According to PBE, Hg1 S1 Te1 Zn1 in P3m1, no. 156 has a volume of the unit cell of 112.8 Å³ and a number of formula units Z of 1. According to PBE, PbMgSe2 in R-3m has a cell volume V (hexagonal axes, 12 atoms) of 304.7 Å³. At the r²SCAN level, K2ThTe3O12 in Pnma shows a cell volume of 1057 Å³ and a number of atoms in the cell of 72. According to PET-OMat-S (machine-learned potential), As1 In4 Sb3 in R3m, no. 160 has a cell volume (hexagonal axes) of 835.4 Å³ and a number of formula units Z of 3. According to rev-vdW-DF2, carbon monoxide in P2₁3, no. 198 has a cell volume (8 atoms) of 167.8 Å³ and a volume per atom of 20.97 Å³. According to rMS-RPBEl, Ba1 Cu1 Si1 in P6₃/mmc, no. 194 has a cell volume V (Z = 2) of 152.9 Å³ and a volume per atom of 25.49 Å³. At the r²SCAN level, YPd5As in P4/mmm shows a unit-cell volume (7 atoms) of 119.0 Å³ and a volume per atom of 17.00 Å³. According to PET-MAD-S 1.6 (machine-learned potential), Ge1 Si2 Sn1 in P3m1, no. 156 has a unit-cell volume (8 atoms) of 191.8 Å³.